Simulation summary

crystal, symmetry, method, remark, result
cubic Lu2MgSe4, No. 227, r2SCAN+rVV10, -, net magnetic moment 0.00 μB per formula unit
tetragonal Cs2In2Sb2I, No. 139, r2SCAN+rVV10, -, net moment 0.00 μB/formula unit
MnPt2Ni2, C2/m, HSE, another spin order may be lower, net magnetic moment 6.88 μB/formula unit
orthorhombic Ba2SbN3, No. 36, r²SCAN, -, magnetic moment 0.00 μB/formula unit
orthorhombic ThZr2Ir3Sb3, No. 44, r2SCAN+D4, -, net magnetic moment 0.00 μB/formula unit
cubic Rb2PbZnF6, No. 225, HSE, -, magnetic moment 0.00 μB/formula unit
tetragonal VFe5Si4, No. 123, r²SCAN, -, total spin moment 0.52 μB per formula unit
orthorhombic Y5In2As, No. 40, r²SCAN, -, magnetic moment 0.00 μB per formula unit
monoclinic S18Cl2, No. 5, r2SCAN+D4, -, magnetic moment 0.00 μB/formula unit
monoclinic Sc3Hf3N5, No. 12, r²SCAN, -, total magnetic moment 0.00 μB/formula unit
monoclinic MgIn2GeN4, No. 7, r2SCANh, -, magnetic moment per formula unit 0.00 μB
Mn3Ni8Ga5, Pm-3m, r²SCAN, -, magnetic moment 13.98 μB per formula unit
trigonal SrRhRuO6, No. 149, r²SCAN, -, total magnetic moment 0.00 μB per formula unit
rhombohedral PbTi(BO3)2, No. 148, r²SCAN, -, net magnetic moment 0.00 μB per formula unit
tetragonal OsO2, No. 136, r2SCAN+rVV10, -, magnetic moment 0.00 μB/formula unit
trigonal TiAlN2, No. 156, GGA-PBE, -, total magnetic moment per formula unit 0.2 μB